Crystal, Symmetry, Theory, Bulk elastic modulus [GPa]
molybdic anhydride, No. 38, r2SCAN+rVV10, 114
AlGa5P4Sb2, No. 25, PET-OMat-S (machine-learned potential), 62
tetragonal dimagnesium cobalt pentahydride, -, r2SCAN, 77
Zn3Cu2Ti, No. 123, r2SCAN, 127